Simulation summary

MnFeGe (Pmmn), (100) surface, ending in MnFeGe over MnFeGe by r²SCAN => vacuum work function 4.00 eV
trigonal Sn7In2 (10-10) (P-31m, no. 162), thickness t = 14.8 Å by r²SCAN => vacuum work function 4.08 eV
In2AlAs3 (P-3m1), (10-10) surface, 10.2 Å film by GGA-PBEsol => vacuum work function 4.38 eV
orthorhombic WVAsP (1 2 0) (Pmn21, no. 31) by r2SCAN+rVV10 => vacuum work function 4.57 eV